First-principles data

ordered Cd0.5Zn0.5Sb (space group Pca2_1); r²SCAN; density 6.52 g/cm³; energy above competing phases 3 meV/atom; cohesive energy 2.00 eV/atom
C6H10CdCl4N2 (space group P2_1/c); r2SCAN+rVV10; rms displacement at 298 K (Cl, a) 0.158 Å; rms displacement at 298 K (Cl, b) 0.171 Å; rms displacement at 298 K (Cl, c) 0.168 Å
Sb2Te2Se(0001)/InP(111)B interface; r2SCAN+rVV10; work of separation 0.414 J/m²; shortest distance across 3.19 Å; interface dipole -0.461 eV
Sb2TeSe2 (space group Pnma); r2SCAN+rVV10; electron mass (along b) 0.087 m_e; electron mass (along c) 0.60 m_e; electron mass (along a) 1.0 m_e
NiRhTeO6 (space group P42nm); r2SCAN+U shifted to the HSE06 gap; refractive index at long wavelengths 2.77; electronic permittivity 7.65; refractive index at 589 nm 1.90; birefringence at long wavelengths 0.192; birefringence at 589 nm 0.421; onset of direct absorption at 1 per μm 1.57 eV
MgNi2Mn3O8 (space group P2/m); r2SCAN+U; density 4.88 g/cm³
spinel ZnFe2O4 (space group Fd-3m); r2SCAN+U; magnetic moment 0.0 μB per atom
Th3P4-type Pa3As4, Bi substitutional on As, 1 in 16; r2SCAN+D3(BJ)-ATM; substitution energy 2.1 eV
Mn2SnF6 (space group P-31m); r2SCAN+U; electron mass (in the ab plane) 0.78 m_e; electron mass (along c) 0.67 m_e
Ca2YO3 (space group Immm); r²SCAN; volume 14 Å³ per atom
LaHfF7 (space group P21); r²SCAN; quadrupole coupling size (Hf) 268 MHz; highest NQR line (Hf) 54.2 MHz
Na5SrNbP4 (space group Cc); r²SCAN; electrons per atom (filled shells, Nb 4d) 4.2; electrons per atom (filled shells, P 3p) 4.4; band centre from the valence band top (filled shells, P 3p) -1.33 eV